First-principles data

DFT (PBEsol) run on WAs (Cmcm) finished: volume of the conventional unit cell = 374.4 Å³, number of formula units Z = 12
r2SCAN meta-GGA run on PbZn4S4Te (R3m) finished: cell volume (hexagonal axes) = 713.3 Å³, number of atoms in the cell = 30, volume per atom = 23.78 Å³
SevenNet-0 (machine-learned potential) run on TiNiCuSi2 (I-4m2) finished: cell volume (Z = 2) = 133.2 Å³, volume per atom = 13.32 Å³
r2SCAN meta-GGA run on Tl3ReO5 (I4mm) finished: unit cell volume = 328.1 Å³, number of formula units Z = 2